Simulation summary

Compound & Space group & System & expt. & Functional & Result \\
\hline
MgZn5O6 & P31m & -1.5% biaxial strain in the (0001) plane & - & GGA-PBE & computed minimum direct band gap 1.111 eV \\
monoclinic germanium monophosphide & C2/m, #12 & - & GeP (tetragonal high-pressure phase (distorted NaCl), quenched, I4mm): density = 4.9 g/cm³ (X-ray density) & r²SCAN & density ρ 3.78 g/cc; E$_{compound}$ − E$_{competing}$ phases -13 meV/atom; atomisation energy per atom 3.66 eV atom⁻¹ \\
Na2MnF5 & P4/mmm & - & - & r2SCAN+U & E$_f$ -2.79 eV atom⁻¹ \\
Sb$_4$Te$_2$Se & R$\bar{3}$m, #166 & temperature: 300, doping: 20 & - & scattering in proportion to the density of states in LDA with spin-orbit coupling & n-type Seebeck coefficient S (n = 10²⁰ cm⁻³, T = 300 K, scattering rate ∝ DOS) 13 μV K⁻¹; thermoelectric power for 10²⁰ holes/cm³ at room temperature in the DOS scattering model -10 μV K⁻¹ \\
NaTl-type NaIn & - & -1.2% (001) biaxial strain & - & GGA-PBEsol & computed E$_g$ 0.00 eV \\
GaMo$_4$Se$_8$ & F$\bar{4}$3m, #216 & - & - & r²SCAN & E$_f$ -0.70 eV atom⁻¹ \\
Cs$_3$Ta$_2$Te$_6$ & Cm, #8 & - & - & r²SCAN & density ρ 5.26 g/cc; atomisation energy per atom 3.70 eV atom⁻¹; D(E$_F$) 0.121 per eV per atom \\
YScCuZn & P4/nmm, #129 & - & - & r²SCAN & density ρ 5.56 g/cc; E$_{compound}$ − E$_{competing}$ phases 20 meV/atom; atomisation energy per atom 3.68 eV atom⁻¹; D(E$_F$) 0.80 per eV per atom \\
LiThGeAs & P4/nmm & - & - & r²SCAN & density ρ 7.55 g/cc; E$_{compound}$ − E$_{competing}$ phases 25 meV/atom; atomisation energy per atom 4.55 eV atom⁻¹; D(E$_F$) 0.16 per eV per atom \\
LaMgGeH & P4/nmm, #129 & temperature: 300 & - & PET-OMat, anharmonic (SCPH), on a structure that the potential relaxed and DFT didn't & minimum static SCPH frequency in the supercell at room temperature with a machine-learning interatomic potential 52 cm^-1; static frequency of the softest cell-doubling mode at room temperature (SCPH, machine-learned potential) 58 cm^-1; degree of anharmonicity σ at room temperature from SCPH with a machine-learning potential 0.28; vibrational free energy at room temperature from SCPH with a machine-learned potential 16.7 meV/atom; dynamical stabilization temperature (SCPH, machine-learned potential) 0.0 K \\
NaLiNi$_2$F$_6$ & Pc, #7 & - & - & r²SCAN & maximum altermagnetic spin splitting 0.07 eV; average altermagnetic spin splitting 0.007 eV; energy of the lowest non-altermagnetic order relative to the lowest altermagnetic order 4.7 meV per magnetic atom \\
CaGdAlO4 & I4mm & - & - & GGA-PBE & density ρ 5.87 g/cc; E$_{compound}$ − E$_{competing}$ phases 28 meV/atom; atomisation energy per atom 6.23 eV atom⁻¹ \\
LaEr$_3$S$_6$ & P2$_1$/m, #11 & - & - & r²SCAN & density ρ 5.90 g/cc; E$_{compound}$ − E$_{competing}$ phases -10 meV/atom \\
BPH$_2$ & P3m1, #156 & - & - & PBE0 & bandgap calculated with the PBE0 hybrid functional 5.10 eV \\
alpha-nickel sulphide & P6$_3$/mmc, #194 & at 10 GPa & - & r²SCAN & phonon-induced electrical resistivity parallel to the basal plane at room temperature 44.93 μΩ-cm; phonon contribution to the c-axis resistivity at room temperature 23.14 μΩ-cm; λ$_e$-ph 0.598; electronic mean free path ℓ at room temperature 3.705 nm \\
Zn$_2$SSe & P3m1, #156 & -1% (0001) biaxial strain & - & PBE+D3(BJ) & computed minimum direct band gap 1.544 eV \\